Calculated properties

According to DFT-r2SCAN, tetragonal NbTcO4 (#109) has a unit cell volume of 271.4 Å³ and a number of atoms in the cell of 24. At the r²SCAN+rVV10 level, tetragonal CsSrAl5Sn (#129) shows a unit cell volume of 418.7 Å³ and a number of formula units Z of 2. According to DFT-PBEsol, hexagonal ordered Ta0.5Nb0.5N (#189) has a unit cell volume of 127.7 Å³ and a number of atoms in the cell of 12. At the DFT-r2SCAN level, Zr4AlSi (P4/mcc) shows a unit cell volume of 242.3 Å³ and a number of atoms in the cell of 12. At the PBE+D3 level, Tl3AsS4 fangite (remark: D3 may have made this false) shows a unit cell volume of 941.1 Å³ and a number of formula units Z of 4. At the DFT (LDA) level, trigonal Ga3PSb2 (#156) shows a unit cell volume of 152.4 Å³ and a number of formula units Z of 1. At the r²SCAN+rVV10 level, Ti2VPt (Ama2) shows a unit cell volume of 238.7 Å³ and a number of atoms in the cell of 16. At the DFT-r2SCAN level, cubic W3Co2SiC (#227) shows a unit cell volume (112 atoms) of 1337 Å³.